Calculated properties

formula & symmetry & theory & remark & E_f [eV/atom] \\
\hline
FeSb₂O₄ & P4₂/m & r²SCAN+U & - & -1.4 \\
C₁₀H₁₂F₂O₂S & P2₁ & r²SCAN+rVV10 & - & -0.4 \\
Ac₂TiP₂N₆ & R3̄m & r²SCAN & - & -1.4 \\
LiZn₄AlSe₆ & P3 & r²SCAN+rVV10 & - & -1.0 \\
Pt3TeS3Se2 & Cm & DFT-LDA & - & -0.4 \\
Zr₂CrTi₃ & P6₃/mmc & TM & doubtful: it includes the strain energy of another functional's geometry & 0.1 \\
TiCuAl & Imma & SOGGA & - & -0.3 \\
Mg₂Ag₅Ga₄ & Immm & r²SCAN & - & 0.0 \\
Mg & Fm3̄m & r²SCAN & - & 0.0 \\
Na₅AuO₂Te & P4/mmm & GGA-PBEsol & - & -1.0 \\
Hg₄Te₂SeS & I4̄2m & r²SCAN+rVV10 & - & -0.2 \\
IrPt₃B₈ & Fmm2 & r²SCAN & - & 0.1 \\